DFT results

formula	symmetry	system	functional	remark	result
CsTbZnSe3	Cmcm	lithium on the zinc site	r2SCAN+rVV10 with HSE06 band edges	further charges may be stable	unpaired-spin count for q = 0 1; unpaired-spin count for q = -1 0.00
SrCo(AsO4)(OH)	P212121	-	r2SCAN+U	-	4p-projected electron count per As site in the occupied bands 1.2; mean energy of the filled arsenic 4p states measured from the valence band edge -5.46 eV; 2p-projected electron count per O site in the occupied bands 5.1; mean energy of the filled oxygen 2p states measured from the valence band edge -3.31 eV
amorphous Sn46Hf30Zn14In10 oxide	-	-	r2SCAN with HSE06's shift	a learned potential made the glass	refractive index at 633 nm 2.055
AlTiNbO6	Pc	(100) facet	r²SCAN	-	surface energy 1.16 J/m2
Pd5Zn3	Cmmm	-	r²SCAN	-	DOS at the Fermi level 0.28 per eV per atom
CuGa3As2Te2	P-4m2	-	r2SCAN+rVV10	without LO-TO splitting	ω_max(Γ) 261 cm-1
Y3Mg4Au4	Immm	-	r²SCAN	-	DOS at the Fermi level 0.71 per eV per atom
stannite-type Cu2ZnSnSe4	-	copper-site vacancy	r2SCAN with HSE06 band edges	-	(−/0) level relative to the valence band maximum 0.05 eV; (−/0) level's depth below the conduction band minimum 0.56 eV
Mg8ZnIn2	Immm	-	r²SCAN	-	ħω_p (intraband, unscreened) 5.50 eV; minimum unscreened plasma energy over polarizations 5.29 eV; lowest bulk plasmon energy 11.29 eV; plasmonic FOM (−Re ε/Im ε) at 633 nm 0.92; solar absorptance α_s (opaque) 23 %; daylight transmittance of a 10 nm film 12 %
ErBi2O4Br	P4/mmm	-	r²SCAN	-	root mean square atomic displacement (Br, ∥ c, 298 K) 0.129 Å; root-mean-square displacement of bromine perpendicular to the c axis at 298 K 0.115 Å
CeCrB4	Pbam	-	r²SCAN	-	largest local moment 1.61 Bohr magnetons; magnetisation μ_0M 0.00 T; abs(P(E_F)) 0.00 %; ferromagnetic stabilization energy relative to the lowest competing magnetic order -20 meV per magnetic atom
HfTa3Sb4	R3	-	PET-OMat-S (machine-learned potential)	-	modulus of rigidity (Hill average) 54.19 GPa; E_VRH 142.9 GPa; largest normal-mode wavenumber at the simulation cell's Brillouin-zone center 205.4 cm-1; formation energy referenced to the P213 phases of HfSb and TaSb -1.927 meV/atom; Poisson's ratio (Hill) 0.319; longitudinal wave velocity of the polycrystalline aggregate 4.098 km s⁻¹
CuPt-ordered In2AsP	R3m	In vacancy, site 3a at 0 0 0, in the growth that favours it most	r2SCAN+rVV10 with HSE06 band edges	further charges may be stable	ΔH_f (E_F = E_VBM + E_g/2) 2.18 eV
Ga2Si2O7	P21/c	-	r2SCAN shifted to the HSE06 gap	-	long-wavelength index of refraction 1.69; optical permittivity ε_opt 2.86; refractive index at 589 nm 1.71; Δn(λ → ∞) 0.032; refractive-index anisotropy at 589 nm 0.033; V_d 69
KCuPuTe3	Cmcm	-	r2SCAN+rVV10	-	E above hull 7 meV/atom; atomization energy per atom 3.70 eV per atom; theoretical density 6.43 g/cm^3; formation energy with SOC -0.996 eV per atom
YbOCl	R-3m	-	r2SCAN+rVV10	-	single-axis rms displacement u_rms (Yb, 0 K) 0.030 Å; single-axis rms displacement u_rms (O, 0 K) 0.052 Å; single-axis rms displacement u_rms (Cl, 0 K) 0.052 Å
In4Se	I4/m	-	r2SCAN+rVV10	-	DOS at the Fermi level 0.38 per eV per atom
AgNCO	Cmcm	+2% biaxial strain in the (100) plane	HSE06+D3	doubtful: it relaxed to a cell whose proportions differ from the given one's by over 8%; without LO-TO splitting	ω_max(Γ) 2288 cm-1
LaCu2ScO2Se2	P4mm	-	HSE06	-	calculated lowest direct bandgap 2.05 eV; calculated electronic band gap E_g with SOC included 1.79 eV
La3Ni2Ga	P21/c	-	r²SCAN	-	La 5d projected DOS at the Fermi level (states/eV per La atom) 1.02; La 4f projected DOS at the Fermi level (states/eV per La atom) 0.10; Ni 3d projected DOS at the Fermi level (states/eV per Ni atom) 0.46; Ga 4s projected DOS at the Fermi level (states/eV per Ga atom) 0.032; Ga 4p projected DOS at the Fermi level (states/eV per Ga atom) 0.73
amorphous HfSiO4	-	Ir on Hf's site, mean over sites	HSE06	this method failed its lab check; a learned potential made the glass	effective Hubbard correlation energy U of the defect in the 0 charge state 0.90 eV; effective Hubbard correlation energy U of the defect in the -1 charge state 1.59 eV; effective Hubbard correlation energy U of the defect in the -2 charge state 0.43 eV
Cd2Hg2ZnS5	Imm2	-	PBEsol	-	min. optical phonon freq. at Γ (imag. as negative) 22.33 cm-1; average lattice thermal conductivity at 300 K 1.772 W m-1 K-1; mean κ_lat of the monoisotopic crystal at T = 300 K 1.802 W m-1 K-1
MgZrO3	R-3c	-	HSE06	-	theoretical density 4.536 g/cm^3; average nearest-neighbor distance ⟨d_NN⟩ 1.978 Å; lattice parameter along the a axis 5.389 Å; mean Mg-site bond distance (CN = 12) 2.790 Å
Sr2CuGaO3S	P4/nmm	(101) facet, outermost layer O, subsurface Ga	r²SCAN	-	surface energy 0.93 J/m2